When NiO (Fm-3m) is calculated with r²SCAN+D3 (remark: D3 may have made this false), the lattice constant a is 4.154 Å. Measurements on NiO (Fm-3m) find a = 4.173 Å (NaCl type (B1)).